Computed values

compound & symmetry & method & states at the Fermi level [per eV per atom] \\
\hline
orthorhombic Ba-Zn-Al compound Ba2Zn3Al5 & Ibam, orthorhombic & DFT-r2SCAN & 0.39 \\
Pt3Sb2 & Ibam & DFT-r2SCAN & 0.25 \\
tetragonal Ce-Pd-Ga compound CePdGa5 & P4/mmm, tetragonal & DFT-r2SCAN & 0.52 \\
orthorhombic barium indium oxide Ba4InO2 & Ima2, orthorhombic & r2SCAN+rVV10 & 0.25 \\
Y5Pd2Pt & I4/mcm & DFT-r2SCAN & 1.01 \\
orthorhombic Fe-Ni-Cu compound Fe2NiCu & Pmmm, orthorhombic & DFT-r2SCAN & 0.48 \\
Sr3AuIn3 & C2/m & DFT-r2SCAN & 0.62 \\
Mg3MnPd12 & P4/mmm & DFT-r2SCAN & 0.91 \\
Nb2InC & R3m & DFT-r2SCAN & 0.45 \\
tetragonal cerium actinium boride CeAcB12 & P4/mmm, tetragonal & DFT-r2SCAN & 0.17 \\
tetragonal yttrium nickel silver germanide Y2Ni3AgGe4 & P-4m2, tetragonal & DFT-r2SCAN & 0.41 \\
orthorhombic ordered Ba0.5Ca0.5Zn & Amm2, orthorhombic & DFT-r2SCAN & 0.71 \\
SrNb4O6 & P4/mmm & DFT-r2SCAN & 0.22 \\
orthorhombic lead protactinium fluoride PbPa2F11 & Ibam, orthorhombic & DFT-r2SCAN & 0.56 \\
tetragonal Sr-Ca-La compound SrCaLa & P4/nmm, tetragonal & DFT-r2SCAN & 1.12 \\
tetragonal Sc-Ta-Ru compound ScTaRu2 & P4/mmm, tetragonal & DFT-r2SCAN & 0.19 \\
Sr2Au6In & P-3m1 & DFT-r2SCAN & 0.32 \\
triclinic Ni3Mn2Cr(PO4)6 & P1, triclinic & r2SCAN+U & 0.12 \\
orthorhombic yttrium nickel germanide Y3Ni2Ge7 & Cmmm, orthorhombic & DFT-r2SCAN & 0.29 \\
tetragonal Ti-Mn-Al compound TiMnAl6 & P4/mmm, tetragonal & DFT-r2SCAN & 0.27 \\
orthorhombic Y-Co-Ga compound Y3Co2Ga9 & Immm, orthorhombic & DFT-r2SCAN & 0.19 \\
orthorhombic strontium thallium silicide Sr2TlSi2 & Cmmm, orthorhombic & DFT-r2SCAN & 0.40 \\
MoCo5Ga4 & P4/mmm & DFT-r2SCAN & 0.27 \\
orthorhombic calcium cobalt carbide CaCoC2 & Amm2, orthorhombic & DFT-r2SCAN & 0.12 \\
cubic samarium aluminum carbide Sm3AlC & Pm-3m, cubic & DFT-r2SCAN & 0.26 \\
trigonal lanthanum yttrium phosphide LaY2P3 & P-3m1, trigonal & DFT-r2SCAN & 0.061 \\
hexagonal Sr-Al-Sn compound Sr3Al4Sn2 & P-62m, hexagonal & DFT-r2SCAN & 0.38 \\
monoclinic Hf-Zr-Fe compound HfZrFe & C2/m, monoclinic & DFT-r2SCAN & 0.73 \\
tetragonal Mg-Hf-Co-Rh compound MgHfCoRh & P4mm, tetragonal & DFT-r2SCAN & 0.34 \\
tetragonal Sc-Ni compound ScNi12 & I4/mmm, tetragonal & DFT-r2SCAN & 1.40 \\
tetragonal calcium yttrium magnesium oxide CaY2MgO & P4/mmm, tetragonal & DFT-r2SCAN & 0.79 \\
orthorhombic gold antimonide Au7Sb3 & Immm, orthorhombic & DFT-r2SCAN & 0.38 \\